Simulation summary

According to DFT (r2SCAN), Ba2Pd2Ga in Immm has a cell volume V (10 atoms) of 269.1 Å³.
According to DFT (r2SCAN), orthorhombic lithium orthothiostannate has a cell volume V of 713.9 Å³ and a number of formula units Z of 4.
According to PBE+U, Mn3Fe2O8 in No. 64 has a cell volume V (52 atoms) of 581.9 Å³.
According to SevenNet-l3i5 (machine-learned potential), LaCuTa2O7Cl in P4/mmm has a cell volume V (Z = 1) of 180.5 Å³ and a volume per atom of 15.04 Å³.
At the DFT (PBEsol) level, AlCoZr6Sb in No. 189 shows a cell volume V (Z = 2) of 361.8 Å³.
According to r²SCAN+rVV10, BeP2O6 (beryllium metaphosphate) in No. 14 has a cell volume V (Z = 8) of 1110 Å³.
At the HSE06+D3 level, TaTe4I in No. 2 shows a cell volume V of 390.9 Å³ and a number of formula units Z of 2.
At the r²SCAN+U level, CrMn3O6 in No. 1 shows a cell volume V (10 atoms) of 102.4 Å³ and a volume per atom of 10.24 Å³.
At the PET-OMAD-S (machine-learned potential) level, beta′-ZnCu shows a cell volume V of 24.62 Å³, a number of atoms in the cell of 2 and a volume per atom of 12.31 Å³.
At the DFT (r2SCAN) level, Hf2GeWN6 in R3 shows a cell volume V (hexagonal axes) of 369.6 Å³ and a number of atoms in the cell of 30.
At the DFT (PBEsol) level, Ir2Ru3Sc6 in No. 71 shows a cell volume V of 380.1 Å³, a number of formula units Z of 2 and a volume per atom of 17.28 Å³.
At the DFT (PBE) level, Ru2Co2CuAl3 in P2/m shows a cell volume V of 100.4 Å³ and a number of atoms in the cell of 8.
At the DFT (LDA) level, ordered In0.5Ga0.5Bi in No. 156 shows a cell volume V (4 atoms) of 136.7 Å³ and a volume per atom of 34.17 Å³.
According to DFT (r2SCAN), Sc2BiO2 in No. 139 has a cell volume V of 171.2 Å³ and a number of atoms in the cell of 10.
According to rSCAN, GaAlIn2P4 in No. 8 has a cell volume V of 731.4 Å³ and a number of formula units Z of 4.
According to DFT (PBEsol), LiZnN (lithium zinc nitride) in No. 216 has a cell volume V (Z = 4) of 114.4 Å³.
At the DFT (r2SCAN) level, SnCaF6 in No. 149 shows a cell volume V of 122.0 Å³ and a number of formula units Z of 1.
At the PET-OMat-S (machine-learned potential) level, Ba2TiPbO6 in Fm-3m shows a cell volume V (40 atoms) of 586.9 Å³.
According to SevenNet-0 (machine-learned potential), kesterite SnCu2BeS4 has a cell volume V of 299.1 Å³ and a number of formula units Z of 2.
According to DFT (r2SCAN), Fe2Sr2CaBa3O12 in No. 81 has a cell volume V of 291.2 Å³ and a number of formula units Z of 1.
According to MACE-MPA-0 (machine-learned potential), Ni4GaAl7 in R3m has a cell volume V (hexagonal axes) of 547.8 Å³, a number of atoms in the cell of 36 and a volume per atom of 15.22 Å³.
According to DFT (PBEsol), beta-Pd3Mg in No. 221 has a cell volume V (Z = 1) of 59.58 Å³.
According to PET-OMat (a learned potential that was trained on PBE), at its own relaxed structure and not DFT's, B2 CuY has a cell volume V of 41.82 Å³ and a number of formula units Z of 1.
According to DFT (PBE), Cd5HgSe6 in P3m1 has a cell volume V (Z = 1) of 364.4 Å³.